Calculated properties

| formula | symmetry | functional | result |
|---|---|---|---|
| tetragonal Ta$_8$Ge | I4/mmm, #139 | r²SCAN | volume of the unit cell (Z = 2) 318.6 Å³ |
| zircon-type HoVO$_4$ | - | HSE06 | volume of the unit cell (Z = 4) 313.9 Å³ |
| rhombohedral FrLuS$_2$ | R$\bar{3}$m, #166 | PET-MAD-S 1.6 (machine-learned potential) | volume of the unit cell (hexagonal axes) 344.8 Å³; number of formula units Z 3 |
| monoclinic La$_3$ScO$_6$ | Cm, #8 | r²SCAN | volume of the unit cell (20 atoms) 319.2 Å³ |